{"compound": "cubic Cl6Cs2LiMn", "space_group": "Fm-3m", "method": "WC", "density of states within about 0.2 eV of the Fermi energy [states/eV per atom]": 0.342, "spin polarisation near the Fermi level [%]": 100, "largest atomic spin magnetic moment [μ_B]": 3.697}
{"compound": "cubic Cd2Zn", "space_group": "Fm-3m", "system": "in the ZnSn2 lattice", "method": "PBEsol", "remark": "doubtful", "density of states within about 0.2 eV of the Fermi energy [states/eV per atom]": 0.389, "average electron speed at the Fermi level [10⁵ m/s]": 11.83}
{"compound": "tetragonal CuSr2(101) slab", "space_group": "I4/mcm", "system": "d_slab = 10.3 Å", "method": "PBEsol", "density of states within about 0.2 eV of the Fermi energy [states/eV per atom]": 0.825}
{"compound": "rhombohedral Mn2S3 (manganese(III) sulfide)", "space_group": "R-3c", "system": "at 3 gigapascals", "method": "mBEEF", "density of states within about 0.2 eV of the Fermi energy [states/eV per atom]": 0.423, "largest atomic spin magnetic moment [μ_B]": 2.657}
{"compound": "Cd6Zn", "space_group": "R-3", "method": "r2SCAN-L", "remark": "doubtful", "density of states within about 0.2 eV of the Fermi energy [states/eV per atom]": 0.376}
{"compound": "orthorhombic N2TaTi", "space_group": "Pmma", "method": "PBEsol", "density of states within about 0.2 eV of the Fermi energy [states/eV per atom]": 0.458, "arithmetic mean of the Voigt and Reuss shear moduli [GPa]": 216.9, "VRH Young's modulus [GPa]": 528.0, "VRH Poisson's ratio": 0.217, "polycrystalline P-wave velocity [km s⁻¹]": 7.559, "shear sound speed (polycrystalline) [km s⁻¹]": 4.544}
{"compound": "TiCo", "space_group": "Pm-3m", "system": "-3.6% uniaxial strain along [111], other dimensions held", "method": "HSE06", "density of states within about 0.2 eV of the Fermi energy [states/eV per atom]": 0.311, "spin polarisation near the Fermi level [%]": 56.53}
{"compound": "orthorhombic Cu4Ni3Ru", "space_group": "Cmm2", "system": "+2.25% shear, axes [010] and [100]", "method": "HSE06", "density of states within about 0.2 eV of the Fermi energy [states/eV per atom]": 0.292, "spin polarisation near the Fermi level [%]": -18.80, "largest atomic spin magnetic moment [μ_B]": 1.463}
{"compound": "orthorhombic CoIr4Y", "space_group": "Cmmm", "method": "r2SCAN+rVV10", "density of states within about 0.2 eV of the Fermi energy [states/eV per atom]": 1.250}
{"compound": "trigonal AgBa2", "space_group": "P-3m1", "method": "PBEsol", "density of states within about 0.2 eV of the Fermi energy [states/eV per atom]": 0.972, "average electron speed at the Fermi level [10⁵ m/s]": 3.782, "arithmetic mean of the Voigt and Reuss shear moduli [GPa]": 4.97, "VRH Young's modulus [GPa]": 13.00, "C11 [GPa]": 21.13, "C12 [GPa]": 7.51}
{"compound": "Ta5WC6", "space_group": "C2/m", "system": "(110) surface, 8.9 Å film", "method": "optPBE-vdW", "density of states within about 0.2 eV of the Fermi energy [states/eV per atom]": 0.421}
{"compound": "Sc3As2S", "space_group": "Immm", "method": "mBEEF", "density of states within about 0.2 eV of the Fermi energy [states/eV per atom]": 0.292}
{"compound": "tetragonal AlNi2Ti", "space_group": "P4/mmm", "method": "PBEsol", "density of states within about 0.2 eV of the Fermi energy [states/eV per atom]": 0.867, "average electron speed at the Fermi level [10⁵ m/s]": 3.121}
{"compound": "rhombohedral F6IrZn", "space_group": "R-3", "method": "BEEF-vdW", "density of states within about 0.2 eV of the Fermi energy [states/eV per atom]": 0.804, "spin polarisation near the Fermi level [%]": -98.44, "largest atomic spin magnetic moment [μ_B]": 0.698}
{"compound": "LaSc2Y2", "system": "(101) film, thickness ≈ 12 Å, indices referred to the ordered cell", "method": "PBEsol", "density of states within about 0.2 eV of the Fermi energy [states/eV per atom]": 1.667}
{"compound": "tetragonal Nb3S2", "space_group": "I4/mmm", "method": "optB88-vdW", "density of states within about 0.2 eV of the Fermi energy [states/eV per atom]": 0.466}